Simulation summary

formula & symmetry & system & functional & Sn Mössbauer shift δ (w.r.t. CaSnO$_3$ or SnO$_2$) [mm/s] & quadrupole splitting (QS) at the Sn site [mm/s] & V$_{zz}$ at the Sn nucleus [×10²¹ V/m²] & η of the EFG at Sn \\
\hline
Na₂CaSnAs₂ & Pmc2₁, No. 26 & 119Sn Mössbauer parameters & r2SCAN+rVV10 & 2.35 & 1.19 & -14.1 & 0.32 \\
Mg2Pt9Sn & P4/mmm & 119Sn Mössbauer spectrum & r2SCAN & 1.51 & -0.19 & 2.26 & 0.00 \\